Calculated properties

Compound & Symmetry & Functional & Result \\
\hline
HgLa$_{3}$O$_{2}$ & P$\bar{3}$m1, #164 & r²SCAN & cell volume 131.2 Å³; number of formula units Z 1 \\
K7Sc8SbSe18 & C2/m & r²SCAN+rVV10 & cell volume (Z = 2) 1838 Å³; volume per atom 27.03 Å³ \\